Crystal, Space group, Method, Result
PdGe3Te4, "Imm2, no. 44", r2SCAN+rVV10, plasma frequency ωp 4.27 eV; r.m.s. Fermi speed 7.85 ×10⁵ m/s; resistivity–mean free path product (ρλ) 22.1 ×10⁻¹⁶ Ω m²; minimum plasma frequency 3.62 eV; highest plasma frequency ωp in any direction 5.16 eV; resistivity–mean free path product along the best axis 15.5 ×10⁻¹⁶ Ω m²
YNi6Si4, "P-6m2, no. 187", DFT-r2SCAN, plasma frequency ωp 3.48 eV; r.m.s. Fermi speed 3.39 ×10⁵ m/s; resistivity–mean free path product (ρλ) 15.6 ×10⁻¹⁶ Ω m²; minimum plasma frequency 3.10 eV; highest plasma frequency ωp in any direction 4.12 eV; resistivity–mean free path product along the best axis 10.5 ×10⁻¹⁶ Ω m²
neptunium monocarbide (NpC), "R-3m, no. 166", DFT-r2SCAN, plasma frequency ωp 3.42 eV; r.m.s. Fermi speed 3.29 ×10⁵ m/s; resistivity–mean free path product (ρλ) 16.0 ×10⁻¹⁶ Ω m²; minimum plasma frequency 3.38 eV; highest plasma frequency ωp in any direction 3.50 eV; resistivity–mean free path product along the best axis 15.6 ×10⁻¹⁶ Ω m²
Zr6Fe7Al16, "Fm-3m, no. 225", DFT-r2SCAN, plasma frequency ωp 2.04 eV; r.m.s. Fermi speed 2.33 ×10⁵ m/s; resistivity–mean free path product (ρλ) 29.6 ×10⁻¹⁶ Ω m²; transport spin polarisation 16 %
NaCuSbTe3, "P21/m, no. 11", r2SCAN+rVV10, plasma frequency ωp 1.67 eV; r.m.s. Fermi speed 2.79 ×10⁵ m/s; resistivity–mean free path product (ρλ) 54.6 ×10⁻¹⁶ Ω m²; minimum plasma frequency 1.04 eV; highest plasma frequency ωp in any direction 2.29 eV; resistivity–mean free path product along the best axis 29.4 ×10⁻¹⁶ Ω m²
Ba2Au2Bi3, "C2/m, no. 12", r2SCAN+rVV10, plasma frequency ωp 3.08 eV; r.m.s. Fermi speed 5.98 ×10⁵ m/s; resistivity–mean free path product (ρλ) 33.1 ×10⁻¹⁶ Ω m²; minimum plasma frequency 2.34 eV; highest plasma frequency ωp in any direction 3.69 eV; resistivity–mean free path product along the best axis 24.3 ×10⁻¹⁶ Ω m²
Na3AmSb2, "P-3m1, no. 164", r2SCAN+rVV10, plasma frequency ωp 1.67 eV; r.m.s. Fermi speed 2.49 ×10⁵ m/s; resistivity–mean free path product (ρλ) 47.6 ×10⁻¹⁶ Ω m²; minimum plasma frequency 0.64 eV; highest plasma frequency ωp in any direction 2.00 eV; resistivity–mean free path product along the best axis 34.2 ×10⁻¹⁶ Ω m²
Zr3CoCu2, "Cmmm, no. 65", DFT-r2SCAN, plasma frequency ωp 4.19 eV; r.m.s. Fermi speed 4.60 ×10⁵ m/s; resistivity–mean free path product (ρλ) 13.7 ×10⁻¹⁶ Ω m²; minimum plasma frequency 3.94 eV; highest plasma frequency ωp in any direction 4.43 eV; resistivity–mean free path product along the best axis 12.0 ×10⁻¹⁶ Ω m²
Lu5Si3, "P63/mcm, no. 193", DFT-r2SCAN, plasma frequency ωp 2.09 eV; r.m.s. Fermi speed 2.82 ×10⁵ m/s; resistivity–mean free path product (ρλ) 36.1 ×10⁻¹⁶ Ω m²; minimum plasma frequency 2.07 eV; highest plasma frequency ωp in any direction 2.13 eV; resistivity–mean free path product along the best axis 31.0 ×10⁻¹⁶ Ω m²
MnIr2, "Pnma, no. 62", DFT-r2SCAN, plasma frequency ωp 2.66 eV; r.m.s. Fermi speed 2.33 ×10⁵ m/s; resistivity–mean free path product (ρλ) 17.9 ×10⁻¹⁶ Ω m²; minimum plasma frequency 2.14 eV; highest plasma frequency ωp in any direction 3.46 eV; resistivity–mean free path product along the best axis 11.2 ×10⁻¹⁶ Ω m²
YRuRhSn, F-43m, DFT-r2SCAN, plasma frequency ωp 2.11 eV; r.m.s. Fermi speed 5.35 ×10⁵ m/s; resistivity–mean free path product (ρλ) 64.5 ×10⁻¹⁶ Ω m²
BaSbF, "P21/m, no. 11", r2SCAN+rVV10, plasma frequency ωp 1.59 eV; r.m.s. Fermi speed 5.53 ×10⁵ m/s; resistivity–mean free path product (ρλ) 135 ×10⁻¹⁶ Ω m²; minimum plasma frequency 0.40 eV; highest plasma frequency ωp in any direction 2.43 eV; resistivity–mean free path product along the best axis 67.1 ×10⁻¹⁶ Ω m²